LiPt2 (Fd-3m) | PBEsol | unit cell volume: 396.5 Å³ | number of atoms in the cell: 24
tetragonal Ta3TiMo2Pt2 (I4mm) | LDA | unit cell volume: 252.6 Å³ | number of formula units Z: 2 | volume per atom: 15.79 Å³
orthorhombic scandium digermanide (ScGe2) (Cmcm) | GAM (remark: doubtful: it relaxed to a cell whose proportions differ from the given one's by over 8%) | unit-cell volume (Z = 4): 213.9 Å³
monoclinic Ca2AgCu2 (C2/c) | r2SCAN+D3(BJ) | unit cell volume: 412.4 Å³ | number of formula units Z: 4
tetragonal AgCuIn2S4 (I-4) | LDA | cell volume (Z = 2): 344.0 Å³
CdAlGeN3 (Cc) | HSEsol | unit-cell volume: 283.9 Å³ | number of formula units Z: 4 | volume per atom: 11.83 Å³
tetragonal B2AsN (P-4m2) | PET-MAD-S 1.6 (machine-learned potential) | unit cell volume (Z = 1): 38.47 Å³
tetragonal Al4NP2As (P-4m2) | PET-OMat-S (machine-learned potential) | cell volume (8 atoms): 145.9 Å³